DFT results

r2SCAN predicts that triclinic ordered Sr1.5Ca1.5Ru2O7 (P1) has a unit cell volume of 302.9 Å³ and a number of atoms in the cell of 24.
SevenNet-l3i5 (machine-learned potential) gives Li2BC2 (I4/mmm) a unit cell volume of 85.93 Å³ and a number of atoms in the cell of 10.
LDA gives rock-salt calcium monosulfide a unit cell volume (8 atoms) of 173.2 Å³.
PBE predicts that beta-TaNO (P2_1/c) has a unit cell volume of 130.4 Å³ and a number of formula units Z of 4.